Calculated properties

L12 ZrIr3 (space group Pm-3m), species: Cu by r²SCAN → driving force (−ΔE) for reaction with solid copper 0 eV per Cu atom, weight gain in the first step of copper uptake 0.0 %